Calculated properties

* triclinic KSnS₃ [P1̄]: r2SCAN+rVV10 E_hull 22 meV per atom, crystal binding energy relative to isolated atoms 3.54 eV per atom, ρ 3.21 g/cm^3, formation energy per atom including spin-orbit coupling -0.816 eV per atom
* rhombohedral Zn₂NiSeO₆ [R3], temperature: 300: HSE06 (remark: without scattering by spins) lattice thermal conductivity along the most conductive direction at 300 K from the Boltzmann transport equation with HSE06 5.52 W m⁻¹ K⁻¹, isotropic average of κl at 300 K in the absence of isotopic disorder (HSE06 Boltzmann transport calculation) 4.92 W m⁻¹ K⁻¹, κL along a at 300 K (HSE06, BTE) 5.52 W m⁻¹ K⁻¹, lattice contribution to the thermal conductivity along b at 300 K (Boltzmann transport, HSE06 hybrid functional) 5.52 W m⁻¹ K⁻¹, HSE06 κph(300 K) along the crystallographic c axis from the Peierls–Boltzmann equation 3.57 W m⁻¹ K⁻¹
* MgPtNbO6 [P42nm]: r2SCAN Pt magnetic moment 0.28 μ_B
* tetragonal Ca₅InSi₂ [I4/mcm]: r2SCAN modulus of rigidity 26.2 GPa, Young's modulus (Y) 64.0 GPa, Poisson's ratio σ 0.22, ρ 2.66 g/cm^3, incompressibility K 37.7 GPa, universal anisotropy index (5G_V/GR + KV/KR − 6) 0.33
* trigonal CsSrHoCl₆ [P312]: r2SCAN+rVV10 (remark: 4f levels left out) theoretical band gap Eg 6.15 eV
* NaNbO3 [R-3]: r2SCANh ε_inf 3.59, min ω_opt(Γ) 32 cm-1, highest Γ-point phonon frequency including LO–TO splitting 828 cm-1
* orthorhombic Zr₂AsPS₂ [Imm2]: r2SCAN bulk resistivity times mean free path along the axis where the product is largest 235 ×10⁻¹⁶ Ω m²
* BaSi4O9 [C2]: r2SCAN atomic volume 11.4 Å3/atom
* Heusler Au₂ZrIn(111) slab, outermost layer Au, subsurface Zr: r2SCAN workfunction 5.00 eV
* tetragonal GeS₂ [I4̄2d], +3% uniaxial strain along [001], other dimensions held: HSE06+BSE ground-state direct-exciton binding energy 0.596 eV, energy of the lowest optically active exciton 3.255 eV, refractive index at 589 nm including excitonic effects 2.553 [measured: unstrained GeS2 (amorphous): refractive index 2.1635 (at 532 nm)]
* monoclinic La₃Au₂Sn₄ [C2/m]: r2SCAN bulk resistivity times mean free path along the axis where the product is largest 37.9 ×10⁻¹⁶ Ω m²
* orthorhombic LaGaOS₂ [Pbcm], missing S atom, site 4d at 0.34 0.51 0.25: r2SCAN with HSE06 band edges (remark: further charges may be stable) transition level ε(+2/0) measured from the VBM 1.55 eV, transition level ε(+2/0) measured down from the CBM 1.48 eV
* BiFeO(AsO4) [P-1]: r2SCAN+U K/G 2.05, longitudinal elastic wave velocity (vl) 4.18 km/s, transverse wave speed cT 2.27 km/s, average elastic wave velocity vm 2.53 km/s, θ_Debye 316 K, minimum lattice thermal conductivity 0.85 W m⁻¹ K⁻¹
* monoclinic NaBeZnAs₂ [C2/m]: r2SCAN E_hull 51 meV per atom, crystal binding energy relative to isolated atoms 2.78 eV per atom, ρ 4.49 g/cm^3
* monoclinic Ba₃AuIn₂ [C2/c]: r2SCAN Fermi-level DOS projected onto Ba 5d orbitals (per eV per Ba atom) 0.58, Fermi-level DOS projected onto Au 5d orbitals (per eV per Au atom) 0.049, Fermi-level DOS projected onto In 5s orbitals (per eV per In atom) 0.017, Fermi-level DOS projected onto In 5p orbitals (per eV per In atom) 0.83
* monoclinic K₃LaBi₂S₆ [C2/m]: r2SCAN+rVV10 shifted to the HSE06 gap long-wavelength index of refraction 2.52, ε_inf 6.34, RI at 589 nm 2.73, optical anisotropy Δn in the long-wavelength limit 0.202, 589 nm birefringence 0.273, Vd 9.4
* hexagonal SrGaPO [P6₃mc]: r2SCAN electron DOS effective mass 1.3 mₑ, Nc at 300 K 3.6e+19 cm^-3, CB1–CB2 separation 0.00 eV, effective mass of a hole (m*h) 0.61 mₑ, mdh* 1.3 mₑ, effective valence band density of states (300 K) 3.6e+19 cm^-3
* trigonal LiBaFeF₆ [P312]: r2SCAN+U atomic volume 14.8 Å3/atom
* orthorhombic Co₄RhPt [Cmcm]: r2SCAN net magnetization 1.57 μ_B/atom
* rhombohedral Cs₂B₁₂Cl₁₂ [R3̄], at 300 K: r2SCAN constant-volume heat capacity 1.21 MJ/(m³ K)
* orthorhombic Nb₂Si [Fddd]: r2SCAN formation energy per atom -0.63 eV per atom
* β-Ga₂O₃ [C2/m], Be incorporated on the Ga sublattice complexed with a missing O atom: r2SCAN binding energy of the complex (positive means attraction) for Be_Ga[-1] + v_O[+2] -> (Be_Ga–v_O)[+1] 1.88 eV, binding energy of the complex (positive means attraction) for Be_Ga[-1] + v_O[0] -> (Be_Ga–v_O)[-1] 0.19 eV
* trigonal TlMnAs₃S₆ [P31c]: r2SCAN Tl 6s orbital occupancy per atom 2.0, barycentre of the filled part of the Tl 6s band referenced to the valence band edge Ev -4.47 eV, Tl 6p orbital occupancy per atom 0.9, Mn 3d orbital occupancy per atom 5.3, barycentre of the filled part of the Mn 3d band referenced to the valence band edge Ev -2.57 eV, As 4s orbital occupancy per atom 1.8
* BiSc3S6 [P21/m]: r2SCAN+D4 ρ 4.29 g/cm^3, energy relative to competing phases 38 meV per atom